Simulation summary

PBEsol+DMFT run on RuIr2Co (P4/mmm), (1 1 0) face, 3.8 Å film finished: electronic specific-heat coefficient γ = 30.572 mJ/(mol K²)
PBEsol+DMFT run on Fe3GaSi2 (P6/mmm), +1.6% biaxial strain in the (0001) plane finished: electronic specific-heat coefficient γ = 98.28 mJ/(mol K²)
PBEsol+DMFT run on PtNi2, (010)-oriented film, about 11 Å thick finished: electronic specific-heat coefficient γ = 41.73 mJ/(mol K²)
PBEsol+DMFT run on FeCoGaSi (F-43m), (110) surface, 3.9 Å film finished: electronic specific-heat coefficient γ = 74.76 mJ/(mol K²)